First-principles data

Formula	Space group	Method	Remark	Result
tetragonal NbRu$_2$	I4/mmm, No. 139	PET-OMat-S (machine-learned potential)	-	volume of the unit cell (6 atoms) 92.69 Å³
monoclinic AgCdGaSe$_3$	Cm, No. 8	r²SCAN	-	volume of the unit cell 315.0 Å³; number of formula units Z 2; volume per atom 26.25 Å³
orthorhombic CoCuLi$_2$O$_4$	Imma, No. 74	r²SCAN	-	volume of the unit cell (32 atoms) 263.4 Å³; volume per atom 8.230 Å³
wolframite-type ScNbO4	P2/c	r²SCAN	-	volume of the unit cell 139.7 Å³; number of atoms in the cell 12
tetragonal B$_4$Li$_2$O$_7$	I4$_1$cd, No. 110	PBEsol	-	volume of the unit cell (Z = 8) 946.4 Å³; volume per atom 9.100 Å³
trigonal Bi$_2$Hf$_3$P$_2$Ta	P3m1, No. 156	LDA	-	volume of the unit cell (8 atoms) 159.5 Å³
orthorhombic Co$_2$GeHfSi	Cmcm, No. 63	PBEsol	doubtful: it relaxed to a cell whose proportions differ from the given one's by over 8%	volume of the unit cell (Z = 4) 269.7 Å³
ClKO$_3$ phase II	-	LDA	-	volume of the unit cell (hexagonal axes, Z = 3) 220.1 Å³; volume per atom 14.68 Å³
Mo4FeCoB4	P4/m	PBE	-	volume of the unit cell 104.2 Å³; number of atoms in the cell 10
cubic AgCu$_4$Sc	F-43m, No. 216	r²SCAN	-	volume of the unit cell (Z = 4) 332.6 Å³
tetragonal MgNiO$_2$	I4$_1$/amd, No. 141	r²SCAN+U	-	volume of the unit cell (Z = 4) 147.0 Å³
trigonal ordered CuCl$_{0.5}$I$_{0.5}$	P3m1, No. 156	PBEsol	-	volume of the unit cell 89.70 Å³; number of atoms in the cell 4
cubic GdLaNi$_4$	F-43m, No. 216	PET-OMat-S (machine-learned potential)	-	volume of the unit cell 384.2 Å³; number of formula units Z 4; volume per atom 16.01 Å³
tetragonal LaPt$_2$Si$_2$	P4/nmm, No. 129	r²SCAN+rVV10	-	volume of the unit cell (10 atoms) 181.3 Å³
orthorhombic Ga$_3$Nb$_2$Ti	Cmmm, No. 65	r²SCAN+D3(BJ)	-	volume of the unit cell (Z = 2) 188.7 Å³; volume per atom 15.72 Å³
tetragonal ScTe	P4/nmm, No. 129	r²SCAN+rVV10	-	volume of the unit cell (4 atoms) 100.3 Å³
Cd2SeTe	P3m1	Stillinger-Weber (force field)	-	volume of the unit cell 122.9 Å³; number of atoms in the cell 4
Mn2CrBrCl5	Pmn21	r²SCAN+U	-	volume of the unit cell 430.7 Å³; number of atoms in the cell 18
tetragonal InNi$_5$P	P4/mmm, No. 123	SevenNet-l3i5 (machine-learned potential)	-	volume of the unit cell 87.21 Å³; number of atoms in the cell 7
rhombohedral Bi$_2$Hg$_5$	R-3m, No. 166	r²SCAN+rVV10	-	volume of the unit cell (hexagonal axes, 21 atoms) 552.1 Å³
orthorhombic HKPd	Cmcm, No. 63	MACE-MPA-0 (machine-learned potential)	-	volume of the unit cell 274.5 Å³; number of atoms in the cell 12; volume per atom 22.87 Å³
monoclinic O$_4$ScTa	C2/m, No. 12	r²SCAN0	-	volume of the unit cell (24 atoms) 323.5 Å³; volume per atom 13.48 Å³
tetragonal Mg$_2$P$_2$Sr	I4/mmm, No. 139	PBEsol	-	volume of the unit cell 219.7 Å³; number of formula units Z 2
rhombohedral As$_3$CsO$_{12}$Sn$_2$	R-3, No. 148	HSE06	-	volume of the unit cell (hexagonal axes) 1639 Å³; number of formula units Z 6; volume per atom 15.18 Å³
monoclinic ClRhS	P2/m, No. 10	r²SCAN+rVV10	-	volume of the unit cell 111.3 Å³; number of formula units Z 2
CeSnO4	P4/mmm	HSE06	-	volume of the unit cell 72.15 Å³; number of atoms in the cell 6
orthorhombic Na$_2$O$_7$S$_2$	Fmm2, No. 42	HSE06	-	volume of the unit cell (Z = 4) 612.5 Å³
monoclinic Ag$_2$Ni$_6$Pb$_{11}$Sn	Pm, No. 6	HSE06	-	volume of the unit cell 445.3 Å³; number of formula units Z 1
tetragonal H$_4$Li$_3$NaPd	I4mm, No. 107	r²SCAN	-	volume of the unit cell (Z = 2) 187.7 Å³
tetragonal AsGaIn$_2$Sb$_2$	P-4m2, No. 115	HISS	-	volume of the unit cell (12 atoms) 361.1 Å³
orthorhombic BrF$_3$Ti	Cmc2$_1$, No. 36	rev-vdW-DF2	-	volume of the unit cell 372.0 Å³; number of atoms in the cell 20
hexagonal ordered Zr$_{0.5}$Hf$_{0.5}$N	P-6m2, No. 187	PBEsol	-	volume of the unit cell 46.32 Å³; number of atoms in the cell 4; volume per atom 11.58 Å³